DFT results

ordered Sn0.5Ge0.5N (space group Ima2, no. 46) by MACE-MPA-0 (machine-learned potential) => cell volume V 229.3 Å³, number of atoms in the cell 16, volume per atom 14.33 Å³
Mo3Fe2SiC (space group Fd-3m) by r²SCAN => cell volume V (Z = 16) 1376 Å³
S4TaTi (space group Cmmm, no. 65) by GGA-PBEsol => cell volume V (Z = 2) 232.4 Å³
ordered Hf0.25Ti0.75N (space group C2/m, no. 12) by GGA-PBE => cell volume V (32 atoms) 324.7 Å³
Ti4WC4N (space group R-3m) by r²SCAN => cell volume V (hexagonal axes) 300.6 Å³, number of atoms in the cell 30, volume per atom 10.02 Å³
RuYZn (space group P-6m2, no. 187) by DFT-LDA => cell volume V 54.15 Å³, number of atoms in the cell 3
BaP2Zn2 (space group I4/mmm, no. 139) by r²SCAN => cell volume V 212.7 Å³, number of formula units Z 2, volume per atom 21.27 Å³
LaInH6 (space group R-3m) by MACE-MPA-0 (machine-learned potential) => cell volume V (hexagonal axes, 24 atoms) 256.9 Å³
CaFeOS (space group Cmcm, no. 63) by GGA-PBE => cell volume V (Z = 4) 258.6 Å³
O5TiW (space group Amm2, no. 38) by MACE-MPA-0 (machine-learned potential) => cell volume V 190.0 Å³, number of atoms in the cell 14
Bi2CaIn4 (space group C2/m, no. 12) by vdW-DF3-opt2 => cell volume V 394.5 Å³, number of atoms in the cell 14
cubic zinc telluride by MACE-MPA-0 (machine-learned potential) => cell volume V (Z = 4) 238.9 Å³, volume per atom 29.86 Å³
AlBi2FeO6 (space group P4/mmm, no. 123) by GGA-PBE => cell volume V 111.4 Å³, number of atoms in the cell 10, volume per atom 11.14 Å³
Co4NbNi (space group F-43m, no. 216) by MACE-MPA-0 (machine-learned potential) => cell volume V (Z = 4) 291.2 Å³
HfS4V (space group Pc, no. 7) by MACE-MPA-0 (machine-learned potential) => cell volume V 218.4 Å³, number of formula units Z 2, volume per atom 18.20 Å³
FePTe (space group P21/c, no. 14) by GGA-PBEsol => cell volume V 192.9 Å³, number of atoms in the cell 12
Ag2BaPbSSe3 (space group Cm, no. 8) by r2SCAN-L => cell volume V (16 atoms) 444.0 Å³
Mn2O6Zr (space group P-31m, no. 162) by r2SCAN+rVV10 (remark: not the ground state) => cell volume V (9 atoms) 92.51 Å³, volume per atom 10.28 Å³
AuZn3 (space group Pmm2, no. 25) by r²SCAN => cell volume V (4 atoms) 59.94 Å³
ordered GaAs0.5Sb0.5 (space group P3m1, no. 156) by GGA-PBEsol (remark: doubtful) => cell volume V (4 atoms) 102.4 Å³
Na2NpSe4Sn (space group P2/m, no. 10) by r2SCAN+rVV10 => cell volume V 209.0 Å³, number of formula units Z 1, volume per atom 26.13 Å³
Zr3RhIr2Sn3 (space group P-6) by r²SCAN => cell volume V 173.3 Å³, number of atoms in the cell 9
Al2Ni (space group Fm-3m, no. 225) by HSE => cell volume V 179.3 Å³, number of formula units Z 4
Mg4Pd2GaAl (space group P-6m2) by SevenNet-l3i5 (machine-learned potential) => cell volume V 146.3 Å³, number of atoms in the cell 8